compound  space group  system  theory  remark  result
wurtzite GaN  P63mc  C on Ga's site next to Li on Ga's site  r²SCAN  the host may rearrange around C_Ga–Li_Ga(+2)  transition level above valence band (+2/+1) -0.37 eV
MoSeS  P-3m1  Tm on Mo's site  r2SCAN+rVV10 with HSE06 band edges  further charges may be stable; 4f levels left out  transition level above valence band (0/-1) 0.25 eV; transition level below conduction band (0/-1) 1.01 eV
monoclinic Ag2CdSiTe2Se2  C2, no. 5  indium at the cadmium position  HSE06  further charges may be stable  transition level above valence band (+1/-1) 1.24 eV; transition level below conduction band (+1/-1) 0.09 eV
tetragonal Zn4BeS5  I-4m2, no. 119  sulfur-on-zinc antisite, at (0, 0, 0.41) on a 4e lattice site  r2SCAN with HSE06 band edges  -  transition level above valence band (+2/+1) 0.19 eV; transition level below conduction band (+2/+1) 3.56 eV; transition level above valence band (+1/0) 0.77 eV; transition level below conduction band (+1/0) 2.98 eV; transition level above valence band (0/-1) 1.85 eV; transition level below conduction band (0/-1) 1.90 eV
monoclinic BiSb7Te12  C2/m, no. 12  tin at the bismuth position  HSE06  -  transition level above valence band (0/-1) 0.00 eV; transition level below conduction band (0/-1) 0.48 eV
ordered Hf0.5Zr0.5O2  Pc, no. 7  magnesium at the hafnium position next to a vacancy on the oxygen sublattice, compositionally ordered alloy  PBE0  -  transition level above valence band (0/-1) 4.82 eV; transition level above valence band (-1/-2) 4.92 eV; transition level above valence band (-2/-4) 5.87 eV
YInO3  P63cm  In vacancy  HSE06  -  transition level above valence band (+3/+1) 0.87 eV; transition level below conduction band (+3/+1) 2.72 eV; transition level above valence band (+1/0) 1.20 eV; transition level below conduction band (+1/0) 2.38 eV; transition level above valence band (0/-1) 1.72 eV; transition level below conduction band (0/-1) 1.87 eV
monoclinic Al7BN8  Cm, no. 8  arsenic interstitial defect  r2SCAN with HSE06 band edges  -  transition level above valence band (+1/0) 2.83 eV; transition level below conduction band (+1/0) 2.25 eV; transition level above valence band (0/-1) 3.29 eV; transition level below conduction band (0/-1) 1.80 eV; transition level above valence band (-1/-2) 4.40 eV; transition level below conduction band (-1/-2) 0.69 eV
orthorhombic CdZn4Se4S  Imm2, no. 44  lithium at the zinc position, Wyck. 4d, x/a = 0, y/b = 0.4, z/c = 0.02  HSE06  -  transition level above valence band (0/-1) 0.07 eV; transition level below conduction band (0/-1) 2.23 eV
A-type Y2O3  -  carbon at the oxygen position, 1a (0, 0, 0)  HSE06  further charges may be stable  transition level above valence band (+4/+3) 2.58 eV; transition level below conduction band (+4/+3) 3.16 eV; transition level above valence band (+3/+2) 2.64 eV; transition level below conduction band (+3/+2) 3.11 eV; transition level above valence band (+2/+1) 2.70 eV; transition level below conduction band (+2/+1) 3.04 eV
orthorhombic SrCaSn  Pnma, no. 62  interstitial tin  r2SCAN with HSE06 band edges  -  transition level above valence band (+2/+1) 0.02 eV; transition level below conduction band (+2/+1) 0.65 eV; transition level above valence band (+1/0) 0.40 eV; transition level below conduction band (+1/0) 0.27 eV; transition level above valence band (0/-1) 0.58 eV; transition level below conduction band (0/-1) 0.09 eV
monoclinic Ca3Ga2N4  C2/c, no. 15  interstitial gallium  HSE06  -  transition level above valence band (+3/+1) 2.02 eV; transition level below conduction band (+3/+1) 1.16 eV; transition level above valence band (+1/-1) 2.35 eV; transition level below conduction band (+1/-1) 0.82 eV; transition level above valence band (-1/-2) 2.51 eV; transition level below conduction band (-1/-2) 0.67 eV
bixbyite In2O3  -  fluorine at the oxygen position next to a vacancy on the oxygen sublattice  r²SCAN  -  transition level above valence band (+3/+2) 1.32 eV; transition level above valence band (+2/+1) 1.48 eV
kesterite Cu2ZnSnSe4  I-4, no. 82  zinc-on-copper antisite, 2a (0, 0, 0)  HSE06  -  transition level above valence band (+1/0) 0.99 eV; transition level below conduction band (+1/0) 0.00 eV
zircon (ZrSiO4)  -  vacancy on the silicon sublattice  HSE06  the host may rearrange around v_Si(-1); v_Si can rearrange into a lower defect  transition level above valence band (-1/-4) 2.93 eV; transition level below conduction band (-1/-4) 3.52 eV
wurtzite InAs  P63mc, no. 186  arsenic-on-indium antisite  r2SCAN+rVV10 with HSE06 band edges  further charges may be stable  transition level above valence band (+2/+1) 0.13 eV; transition level below conduction band (+2/+1) 0.34 eV
B4 ZnO  -  lithium at the zinc position next to sodium at the zinc position  PBE0  a level of Li_Zn–Na_Zn(0) may be missing; at or just beyond a band edge in HSE06  transition level above valence band (0/-1) 0.35 eV; transition level below conduction band (0/-1) 2.86 eV
a-La18.18Si18.18O63.64  -  vanadium at the lanthanum position, site-averaged  r²SCAN  the same calculation in HSE06 failed its lab check; a learned potential made the glass  transition level above valence band (+2/+1) 1.21 eV; transition level above valence band (+1/0) 2.15 eV; transition level above valence band (0/-1) 3.22 eV
monoclinic HfGe2O6  C2/c, no. 15  antimony at the germanium position  HSE06  -  transition level above valence band (+1/-1) 3.89 eV; transition level below conduction band (+1/-1) 2.07 eV
HfSiO4  I41/amd  O vacancy  HSE06  -  transition level above valence band (+2/+1) 2.98 eV; transition level below conduction band (+2/+1) 4.25 eV; transition level above valence band (+1/0) 3.08 eV; transition level below conduction band (+1/0) 4.16 eV
orthorhombic ordered In0.5Al0.5N  Pmc21, no. 26  magnesium at the aluminum position  HSE06  further charges may be stable  transition level above valence band (0/-1) 0.33 eV; transition level below conduction band (0/-1) 2.17 eV
rhombohedral ordered ZnSe0.8S0.2  R3m, no. 160  aluminum at the zinc position, 3a (0, 0, 0.2)  HSE06  -  transition level above valence band (+1/0) 2.43 eV; transition level below conduction band (+1/0) 0.02 eV
SrB2S4  P21/c  Be on B's site, site 4e at 0.47 0.58 0.57  r2SCAN with HSE06 band edges  further charges may be stable  transition level above valence band (0/-1) 0.69 eV; transition level below conduction band (0/-1) 3.14 eV
tetragonal Ag2ZnSnTe4  I-4, no. 82  nitrogen at the tellurium position  DD-RSH-CAM  -  transition level above valence band (0/-1) 0.04 eV; transition level below conduction band (0/-1) 1.04 eV
SrCa5S6  C2/m  N on S's site, site 8j at 0.24 0.33 0.75  r2SCAN with HSE06 band edges  -  transition level above valence band (+2/0) 0.74 eV; transition level below conduction band (+2/0) 2.69 eV; transition level above valence band (0/-1) 1.44 eV; transition level below conduction band (0/-1) 1.99 eV
normal spinel Mg2TiO4  Fd-3m  Cl on O's site  r2SCAN with HSE06 band edges  further charges may be stable  transition level above valence band (+1/0) 4.11 eV; transition level below conduction band (+1/0) 2.19 eV
amorphous SrTiO3  -  Ge on Ti's site, mean over sites  HSE06  this method failed its lab check; a learned potential made the glass; the carrier often lies away from the defect  transition level above valence band (+1/0) 0.90 eV; transition level below conduction band (+1/0) 3.90 eV; transition level above valence band (0/-1) 4.18 eV; transition level below conduction band (0/-1) 0.62 eV; transition level above valence band (-1/-2) 3.81 eV; transition level below conduction band (-1/-2) 0.99 eV
B-type Sc2O3  -  carbon at the oxygen position, 2a (0, 0, 0)  r2SCAN with HSE06 band edges  further charges may be stable  transition level above valence band (+4/+3) 1.89 eV; transition level below conduction band (+4/+3) 3.34 eV; transition level above valence band (+3/+2) 1.96 eV; transition level below conduction band (+3/+2) 3.27 eV; transition level above valence band (+2/+1) 2.50 eV; transition level below conduction band (+2/+1) 2.73 eV
4H-SiC  P63mc, no. 186  vanadium at the silicon position next to a vacancy on the silicon sublattice  r²SCAN  V_Si–v_Si(-4) may not be converged; V_Si–v_Si can rearrange into a lower defect  transition level above valence band (-3/-4) 2.81 eV
Ruddlesden-Popper Sr2TiO4  -  niobium at the titanium position  HSE06  -  transition level above valence band (+1/0) 3.52 eV; transition level below conduction band (+1/0) 0.00 eV
tetragonal Ag2MgGeS4  I-4, no. 82  vacancy on the sulfur sublattice  r2SCAN with HSE06 band edges  further charges may be stable  transition level above valence band (+2/0) 0.73 eV; transition level below conduction band (+2/0) 1.69 eV
monoclinic HfO2  P21/c, no. 14  copper at the hafnium position  r2SCAN with HSE06 band edges  further charges may be stable  transition level above valence band (+2/+1) 0.51 eV; transition level below conduction band (+2/+1) 5.18 eV; transition level above valence band (+1/-1) 0.80 eV; transition level below conduction band (+1/-1) 4.89 eV